intermetallic LaSc2Ru (P4/mmm) by r2SCAN => colour CIELAB (L*) 80, colour CIELAB (a*) -1, colour CIELAB (b*) 8, colour CIELAB (C*) 8
intermetallic YPdPtAl (P63mc) by r2SCAN => colour CIELAB (L*) 76, colour CIELAB (a*) 11, colour CIELAB (b*) 13, colour CIELAB (C*) 16
intermetallic YRh2Zn (P4/mmm) by r2SCAN => colour CIELAB (L*) 76, colour CIELAB (a*) 0.00, colour CIELAB (b*) -2, colour CIELAB (C*) 2
barium silicide (Ba5Si6) (Cmmm) by r2SCAN => colour CIELAB (L*) 66, colour CIELAB (a*) 2, colour CIELAB (b*) -5, colour CIELAB (C*) 5
intermetallic Sr2Ag3 (Immm) by r2SCAN => colour CIELAB (L*) 84, colour CIELAB (a*) 2, colour CIELAB (b*) 2, colour CIELAB (C*) 3
silver magnesium fluoride (Ag2Mg2F7) (Fd-3m) by r2SCAN => colour CIELAB (L*) 25, colour CIELAB (a*) -7, colour CIELAB (b*) -3, colour CIELAB (C*) 8
intermetallic Mg3Pd5 (Pbam) by r2SCAN => colour CIELAB (L*) 82, colour CIELAB (a*) 0.00, colour CIELAB (b*) 3, colour CIELAB (C*) 3
Mg4InSn3 (Pmmm) by r2SCAN => colour CIELAB (L*) 91, colour CIELAB (a*) -2, colour CIELAB (b*) 3, colour CIELAB (C*) 3
Th2Co2Au (Cmmm) by r2SCAN => colour CIELAB (L*) 82, colour CIELAB (a*) 0.00, colour CIELAB (b*) 2, colour CIELAB (C*) 2
intermetallic ZrCuGa (Imm2) by r2SCAN => colour CIELAB (L*) 73, colour CIELAB (a*) 0.00, colour CIELAB (b*) 5, colour CIELAB (C*) 5
zirconium nitride (Zr4N) (Cmce) by r2SCAN => colour CIELAB (L*) 78, colour CIELAB (a*) 1, colour CIELAB (b*) 2, colour CIELAB (C*) 2
intermetallic ZrTi4Co5 (P4/mmm) by r2SCAN => colour CIELAB (L*) 75, colour CIELAB (a*) 2, colour CIELAB (b*) -4, colour CIELAB (C*) 5